Computed values

FeRaF6 (space group C2/m); r²SCAN+U; average Bader charge of Ra: 1.82 e; average Bader charge of Fe: 2.24 e; average Bader charge of F: -0.68 e
UHg2TlCl6 (space group Fm-3m); r²SCAN+U; average Bader charge of Tl: 0.84 e; average Bader charge of Hg: 0.03 e; average Bader charge of U: 2.54 e; average Bader charge of Cl: -0.57 e